r2SCAN+rVV10 predicts that Ba2SnTe2Se2 (space group P21/m, No. 11) has a DOS effective mass m_d* of the conduction band of 0.67 m0, an effective density of states in the conduction band at room temperature of 1.4e+19 per cm³, a ΔE to next CB of 0.24 eV, a hole effective mass of 0.52 m0, a DOS effective mass m*_DOS (holes) of 0.67 m0 and an effective valence band density of states (300 K) of 1.4e+19 per cm³.

r2SCAN+rVV10 gives RbSrPuCl6 (space group P-31c, No. 163) a DOS effective mass m_d* of the conduction band of 18 m0, an effective density of states in the conduction band at room temperature of 1.9e+21 per cm³, an energy separation to the next conduction band of the same spin of 0.00 eV, an energy distance to the bottom of the conduction band of opposite spin of 1.65 eV, a DOS effective mass m*_DOS (holes) of 24 m0 and an effective valence band density of states (300 K) of 2.9e+21 per cm³.

r2SCAN gives CsCeF5 (space group Immm) a DOS effective mass m_d* of the conduction band of 50 m0, an effective density of states in the conduction band at room temperature of 8.8e+21 per cm³, a ΔE to next CB of 0.16 eV, a hole effective mass of 2.3 m0, a DOS effective mass m*_DOS (holes) of 6.4 m0 and an effective valence band density of states (300 K) of 4e+20 per cm³.

r2SCAN+rVV10 predicts that In2GaI8 (space group C2/m, No. 12) has a DOS effective mass m_d* of the conduction band of 2.6 m0, an effective density of states in the conduction band at room temperature of 1.1e+20 per cm³, an energy separation to the next conduction band of the same spin of 0.78 eV, a hole effective mass of 5.6 m0, a DOS effective mass m*_DOS (holes) of 5.8 m0 and an effective valence band density of states (300 K) of 3.5e+20 per cm³.

r2SCAN+U gives Ba6Mn5O15 (space group R32, No. 155) a DOS effective mass m_d* of the conduction band of 4.3 m0, an effective density of states in the conduction band at room temperature of 2.3e+20 per cm³, an energy separation to the next conduction band of the same spin of 0.00 eV, a hole effective mass of 41 m0, a DOS effective mass m*_DOS (holes) of 19 m0 and an effective valence band density of states (300 K) of 2.1e+21 per cm³.

r2SCAN+rVV10 predicts that Cs4HTeBr (space group I4mm, No. 107) has a DOS effective mass m_d* of the conduction band of 0.44 m0, an effective density of states in the conduction band at room temperature of 7.3e+18 per cm³, a ΔE to next CB of 0.55 eV, a hole effective mass of 2.7 m0, a DOS effective mass m*_DOS (holes) of 6.3 m0 and an effective valence band density of states (300 K) of 3.9e+20 per cm³.

r2SCAN+U+rVV10 gives CsNaCoBr4 (space group P21/m, No. 11) a DOS effective mass m_d* of the conduction band of 13 m0, an effective density of states in the conduction band at room temperature of 1.2e+21 per cm³, an energy separation to the next conduction band of the same spin of 0.01 eV, a hole effective mass of 6.3 m0, a DOS effective mass m*_DOS (holes) of 6.2 m0 and an effective valence band density of states (300 K) of 3.9e+20 per cm³.

r2SCAN predicts that Er5Ru2O12 (space group C2/m, No. 12) has a DOS effective mass m_d* of the conduction band of 7.1 m0, an effective density of states in the conduction band at room temperature of 4.7e+20 per cm³, an energy separation to the next conduction band of the same spin of 0.05 eV, a hole effective mass of 11 m0, a DOS effective mass m*_DOS (holes) of 9.9 m0 and an effective valence band density of states (300 K) of 7.8e+20 per cm³.

r2SCAN+rVV10 predicts that Ba3BiO3Cl3 (space group Pnma, No. 62) has a DOS effective mass m_d* of the conduction band of 8.0 m0, an effective density of states in the conduction band at room temperature of 5.7e+20 per cm³, a ΔE to next CB of 0.00 eV, a hole effective mass of 14 m0, a DOS effective mass m*_DOS (holes) of 16 m0 and an effective valence band density of states (300 K) of 1.6e+21 per cm³.

r2SCAN+U gives KTiVF6 (space group C2/c, No. 15) a DOS effective mass m_d* of the conduction band of 45 m0, an effective density of states in the conduction band at room temperature of 7.5e+21 per cm³, an energy separation to the next conduction band of the same spin of 0.00 eV, a DOS effective mass m*_DOS (holes) of 34 m0, an effective valence band density of states (300 K) of 5e+21 per cm³ and a VB1–VB2 splitting in the spin channel of the VBM of 0.00 eV.

r2SCAN+rVV10 predicts that Sn3O2F2 (space group Pnma) has a DOS effective mass m_d* of the conduction band of 2.0 m0, an effective density of states in the conduction band at room temperature of 7e+19 per cm³, a ΔE to next CB of 0.00 eV, a hole effective mass of 1.7 m0, a DOS effective mass m*_DOS (holes) of 3.0 m0 and an effective valence band density of states (300 K) of 1.3e+20 per cm³.

r2SCAN gives RbTl2Ga3F12 (space group R-3m, No. 166) a DOS effective mass m_d* of the conduction band of 0.76 m0, an effective density of states in the conduction band at room temperature of 1.7e+19 per cm³, a ΔE to next CB of 0.85 eV, a hole effective mass of 17 m0, a DOS effective mass m*_DOS (holes) of 23 m0 and an effective valence band density of states (300 K) of 2.7e+21 per cm³.

r2SCAN+rVV10 predicts that Ca4SnTe5 (space group I4/mmm, No. 139) has a DOS effective mass m_d* of the conduction band of 0.83 m0, an effective density of states in the conduction band at room temperature of 1.9e+19 per cm³, a ΔE to next CB of 0.10 eV, a hole effective mass of 0.11 m0, a DOS effective mass m*_DOS (holes) of 0.56 m0 and an effective valence band density of states (300 K) of 1.1e+19 per cm³.

r2SCAN+rVV10 predicts that Tl2TbBiS4 (space group P2/m, No. 10) has a DOS effective mass m_d* of the conduction band of 0.30 m0, an effective density of states in the conduction band at room temperature of 4.2e+18 per cm³, a ΔE to next CB of 0.42 eV, a hole effective mass of 0.45 m0, a DOS effective mass m*_DOS (holes) of 0.46 m0 and an effective valence band density of states (300 K) of 7.9e+18 per cm³.

r2SCAN gives Cs3B3O4(OH)4·2H2O (space group Cmc21) a DOS effective mass m_d* of the conduction band of 0.52 m0, an effective density of states in the conduction band at room temperature of 9.5e+18 per cm³, a ΔE to next CB of 0.91 eV, a hole effective mass of 6.6 m0, a DOS effective mass m*_DOS (holes) of 6.1 m0 and an effective valence band density of states (300 K) of 3.8e+20 per cm³.

r2SCAN gives NaBCl4 (space group I-42m, No. 121) a DOS effective mass m_d* of the conduction band of 0.71 m0, an effective density of states in the conduction band at room temperature of 1.5e+19 per cm³, a ΔE to next CB of 1.19 eV, a hole effective mass of 1.9 m0, a DOS effective mass m*_DOS (holes) of 1.8 m0 and an effective valence band density of states (300 K) of 5.9e+19 per cm³.

r2SCAN predicts that Ta2O3(SO3)2 (space group P21/c, No. 14) has a DOS effective mass m_d* of the conduction band of 5.6 m0, an effective density of states in the conduction band at room temperature of 3.3e+20 per cm³, a ΔE to next CB of 0.00 eV, a hole effective mass of 8.4 m0, a DOS effective mass m*_DOS (holes) of 13 m0 and an effective valence band density of states (300 K) of 1.1e+21 per cm³.

r2SCAN+rVV10 gives BaPTe3 (space group P21/c, No. 14) a DOS effective mass m_d* of the conduction band of 1.7 m0, an effective density of states in the conduction band at room temperature of 5.7e+19 per cm³, a ΔE to next CB of 0.08 eV, a hole effective mass of 1.4 m0, a DOS effective mass m*_DOS (holes) of 2.0 m0 and an effective valence band density of states (300 K) of 7e+19 per cm³.

r2SCAN+rVV10 predicts that RbGeBrF2 (space group P21/m, No. 11) has a DOS effective mass m_d* of the conduction band of 3.8 m0, an effective density of states in the conduction band at room temperature of 1.9e+20 per cm³, a ΔE to next CB of 0.00 eV, a hole effective mass of 2.0 m0, a DOS effective mass m*_DOS (holes) of 7.2 m0 and an effective valence band density of states (300 K) of 4.8e+20 per cm³.

r2SCAN+U gives double perovskite Ba2MnMoO6 (space group Fm-3m) a DOS effective mass m_d* of the conduction band of 4.0 m0, an effective density of states in the conduction band at room temperature of 2e+20 per cm³, an energy separation to the next conduction band of the same spin of 0.23 eV, a hole effective mass of 6.1 m0, a DOS effective mass m*_DOS (holes) of 12 m0 and an effective valence band density of states (300 K) of 9.9e+20 per cm³.

r2SCAN+rVV10 predicts that C8H16N2O8S2 (space group P-1, No. 2) has a DOS effective mass m_d* of the conduction band of 6.3 m0, an effective density of states in the conduction band at room temperature of 4e+20 per cm³, a ΔE to next CB of 0.59 eV, a hole effective mass of 16 m0, a DOS effective mass m*_DOS (holes) of 12 m0 and an effective valence band density of states (300 K) of 1.1e+21 per cm³.

r2SCAN+U gives CeMn(PO4)2 (space group P-3m1, No. 164) a DOS effective mass m_d* of the conduction band of 15 m0, an effective density of states in the conduction band at room temperature of 1.4e+21 per cm³, an energy separation to the next conduction band of the same spin of 0.00 eV, an energy distance to the bottom of the conduction band of opposite spin of 0.18 eV, a hole effective mass of 3.9 m0 and a DOS effective mass m*_DOS (holes) of 5.9 m0.

r2SCAN+rVV10 predicts that K2LaAcS4 (space group P2/m, No. 10) has a DOS effective mass m_d* of the conduction band of 0.97 m0, an effective density of states in the conduction band at room temperature of 2.4e+19 per cm³, a ΔE to next CB of 0.04 eV, a hole effective mass of 2.5 m0, a DOS effective mass m*_DOS (holes) of 3.9 m0 and an effective valence band density of states (300 K) of 1.9e+20 per cm³.

r2SCAN gives KBa2P5O15 (space group Pc, No. 7) a DOS effective mass m_d* of the conduction band of 0.53 m0, an effective density of states in the conduction band at room temperature of 9.8e+18 per cm³, a ΔE to next CB of 0.92 eV, a hole effective mass of 31 m0, a DOS effective mass m*_DOS (holes) of 13 m0 and an effective valence band density of states (300 K) of 1.1e+21 per cm³.

r2SCAN+rVV10 gives Rb2FeSe2 (space group Ibam, No. 72) a DOS effective mass m_d* of the conduction band of 6.1 m0, an effective density of states in the conduction band at room temperature of 3.8e+20 per cm³, an energy separation to the next conduction band of the same spin of 0.00 eV, a hole effective mass of 31 m0, a DOS effective mass m*_DOS (holes) of 16 m0 and an effective valence band density of states (300 K) of 1.7e+21 per cm³.

r2SCAN gives Ba5Ge2N6 (space group C2/c, No. 15) a DOS effective mass m_d* of the conduction band of 0.39 m0, an effective density of states in the conduction band at room temperature of 6.2e+18 per cm³, a ΔE to next CB of 0.51 eV, a hole effective mass of 4.3 m0, a DOS effective mass m*_DOS (holes) of 9.5 m0 and an effective valence band density of states (300 K) of 7.4e+20 per cm³.

r2SCAN+U+rVV10 gives Rb2MnGeCl6 (space group Fm-3m, No. 225) a DOS effective mass m_d* of the conduction band of 1.2 m0, an effective density of states in the conduction band at room temperature of 3.2e+19 per cm³, an energy separation to the next conduction band of the same spin of 0.48 eV, a hole effective mass of 1.1 m0, a DOS effective mass m*_DOS (holes) of 2.3 m0 and an effective valence band density of states (300 K) of 8.5e+19 per cm³.

r2SCAN+rVV10 predicts that Rb6HgSe4 (space group P63mc) has a DOS effective mass m_d* of the conduction band of 0.32 m0, an effective density of states in the conduction band at room temperature of 4.5e+18 per cm³, a ΔE to next CB of 0.96 eV, a hole effective mass of 3.3 m0, a DOS effective mass m*_DOS (holes) of 4.0 m0 and an effective valence band density of states (300 K) of 2e+20 per cm³.

r2SCAN+U gives GaCrRuO6 (space group P42nm, No. 102) a DOS effective mass m_d* of the conduction band of 2.7 m0, an effective density of states in the conduction band at room temperature of 1.1e+20 per cm³, an energy separation to the next conduction band of the same spin of 0.08 eV, a hole effective mass of 3.4 m0, a DOS effective mass m*_DOS (holes) of 6.0 m0 and an effective valence band density of states (300 K) of 3.7e+20 per cm³.

r2SCAN+rVV10 predicts that C10H9BrClNO2 (space group P21) has a DOS effective mass m_d* of the conduction band of 4.6 m0, an effective density of states in the conduction band at room temperature of 2.5e+20 per cm³, a ΔE to next CB of 0.08 eV, a hole effective mass of 10 m0, a DOS effective mass m*_DOS (holes) of 7.4 m0 and an effective valence band density of states (300 K) of 5e+20 per cm³.

r2SCAN+rVV10 predicts that Li2TlLaBr6 (space group R3, No. 146) has a DOS effective mass m_d* of the conduction band of 46 m0, an effective density of states in the conduction band at room temperature of 7.7e+21 per cm³, a ΔE to next CB of 0.01 eV, a hole effective mass of 3.3 m0, a DOS effective mass m*_DOS (holes) of 6.1 m0 and an effective valence band density of states (300 K) of 3.8e+20 per cm³.

r2SCAN+rVV10 predicts that C15H12AgN3O3S (space group P-1, No. 2) has a DOS effective mass m_d* of the conduction band of 7.3 m0, an effective density of states in the conduction band at room temperature of 4.9e+20 per cm³, a ΔE to next CB of 0.00 eV, a hole effective mass of 15 m0, a DOS effective mass m*_DOS (holes) of 8.8 m0 and an effective valence band density of states (300 K) of 6.6e+20 per cm³.